Calculations on monoclinic LaCrSbO6 (space group Cc) with r²SCAN+U yield a TN of 5.5 K, a mean-field estimate of the ordering temperature of 11 K, a Weiss temperature θW of 1.0 K, an energy span of the magnon dispersion of 3.7 meV, a maximum magnon velocity of 1.1 km/s and a slowest spin-wave velocity vsw of 0.64 km/s. With r²SCAN+U, we obtain for Fe2V2O7 (space group C2/m) a TN of 22 K, a mean-field estimate of the ordering temperature of 34 K, a Weiss temperature θW of 23 K, an energy span of the magnon dispersion of 8.0 meV, a maximum magnon velocity of 0.83 km/s and a slowest spin-wave velocity vsw of 0.50 km/s. With r²SCAN+U, we obtain for MgFeInO4 (space group Imma) a TN of 23 K, a mean-field estimate of the ordering temperature of 42 K, a Weiss temperature θW of -112 K, an energy span of the magnon dispersion of 7.5 meV and a maximum magnon velocity of 3.5 km/s. Calculations on Mg14CoFeO16 (space group Pmmm) with r2SCAN meta-GGA yield a TN of 113 K, a mean-field estimate of the ordering temperature of 266 K, a Weiss temperature θW of -242 K, an energy span of the magnon dispersion of 46 meV and a maximum magnon velocity of 22 km/s. With r2SCAN meta-GGA, we obtain for trigonal Nb3V4Sn2 (space group P-3m1) (remark: The state that began with all its spins parallel has moments of quite other sizes, and lies 115 meV per spin above this order in r2SCAN, which is far less than in the model. So its spins don't follow the model, and none of these values can be relied on) a TN of 1380 K, a mean-field estimate of the ordering temperature of 1890 K, a Weiss temperature θW of -607 K and an energy span of the magnon dispersion of 702 meV. As measured, Sr2FeSbO6 (perovskite) has a Néel temperature of 36 K. Calculations on cubic Sr2FeSbO6 (space group Fm-3m) with r2SCAN meta-GGA yield a TN of 62 K, a mean-field estimate of the ordering temperature of 140 K, a Weiss temperature θW of -346 K, an energy span of the magnon dispersion of 27 meV, a maximum magnon velocity of 16 km/s and a slowest spin-wave velocity vsw of 4.6 km/s. Calculations on tetragonal MgFeRhO4 (space group P4_122) with r²SCAN+U yield a TN of 50 K, a mean-field estimate of the ordering temperature of 71 K, a Weiss temperature θW of -71 K, an energy span of the magnon dispersion of 9.7 meV and a maximum magnon velocity of 2.7 km/s. Calculations on MnCrCl6 (space group C2) with r²SCAN+U+rVV10 yield a TN of 23 K, a mean-field estimate of the ordering temperature of 92 K, a Weiss temperature θW of 64 K, an energy span of the magnon dispersion of 26 meV, a maximum magnon velocity of 1.6 km/s and a slowest spin-wave velocity vsw of 0.49 km/s.